First-principles data

1. SrNiSn2Ge [I4mm]: SG4 volume of the unit cell (Z = 2) 220.5 Å³
2. CuAu-ordered InGaP2: GFN1-xTB (tight binding) volume of the unit cell (4 atoms) 96.24 Å³, volume per atom 24.06 Å³
3. VCrGaC [P-3m1]: DFT (r2SCAN) volume of the unit cell 93.68 Å³, number of atoms in the cell 8
4. monoclinic ZrO2 [P21/c]: DFT-PBE volume of the unit cell 143.1 Å³, number of formula units Z 4, volume per atom 11.92 Å³
5. VWN2 [P-3m1]: DFT (LDA) volume of the unit cell 36.28 Å³, number of atoms in the cell 4
6. Hf26Nb2Mo4C19N13 [Pmmm]: DFT (r2SCAN) volume of the unit cell 757.8 Å³, number of formula units Z 1
7. InGa4P5 [R3m]: r2SCAN+SOC volume of the unit cell (hexagonal axes) 639.2 Å³, number of formula units Z 3, volume per atom 21.31 Å³
8. Cu2ZnPbSe3Te [Cm]: DFT-PBEsol volume of the unit cell 395.4 Å³, number of formula units Z 2, volume per atom 24.71 Å³
9. Cu2CdGe3S8 [P1]: DFT (r2SCAN) volume of the unit cell (Z = 1) 295.8 Å³
10. LaCePt8In2 [P-4m2]: DFT (r2SCAN) volume of the unit cell 224.8 Å³, number of atoms in the cell 12
11. RaAg2SiSe4 [I222]: DFT (r2SCAN) volume of the unit cell (Z = 2) 439.5 Å³
12. TiRh [P4/mmm]: SG4 volume of the unit cell (Z = 1) 28.92 Å³